1. MnFeB$_3$ in Cmcm: DFT-r2SCAN percent change of axes for 1 percent of volume (a) 0.47, percent change of axes for 1 percent of volume (b) 0.27, percent change of axes for 1 percent of volume (c) 0.26
2. ordered TiBr$_{1.5}$Cl$_{1.5}$ in Pm: DFT-HSE06 sizes of the largest moments within atomic spheres (Ti) 0.74 μB